When V2TiO4 [Imma, no. 74] is calculated with hybrid DFT (HSE06), the lowest optical phonon at the zone centre (negative if imaginary) is 177.7 cm⁻¹.
We ran DFT (r2SCAN) on Pd11Ni2Sr5 [P-6m2, no. 187] and found that its density is 8.30 g/cm³, its cohesive energy is 4.03 eV/atom and its states at Fermi level is 0.533 per eV per atom.
We ran QSGW with the vertex on HfSc2Au2Ba4O8 [I4/mmm, no. 139] and found that its band gap by QSGW with the vertex is 2.96 eV and its least direct gap by QSGW with the vertex is 3.48 eV.
We ran DFT (r2SCAN) on Al2Cu2PtNiHf2 [P-4m2, no. 115] and found that its states at the Fermi level is 0.36 per eV per atom.
When GaIn2NAs2 [P3m1, no. 156] is calculated with SevenNet-l3i5 (machine-learned potential), the bulk modulus is 54 GPa.
We ran DFT (r2SCAN) on Al6CuNi5 [Cmmm, no. 65] and found that its colour CIELAB (L*) is 70, its colour CIELAB (a*) is -8, its colour CIELAB (b*) is -11 and its colour CIELAB (C*) is 14.
When holes in BeZnSe2 [Pmn21, no. 31] is calculated with r2SCAN+SOC, the highest power factor over relaxation time (with a coefficient of at least 100 microvolt per K, 600 K) is 13 ×10¹⁰ W/(m K² s).
When InCu2Se2S [Cc, no. 9] is calculated with DFT (r2SCAN) (remark: metallic, and in good metals electrons carry most of the heat), the bulk over shear modulus is 3.18, the longitudinal sound speed is 4.25 km/s, the transverse sound speed is 2.00 km/s, the mean sound speed is 2.25 km/s, the Debye temperature is 240 K and the minimum lattice thermal conductivity is 0.59 W/(m K).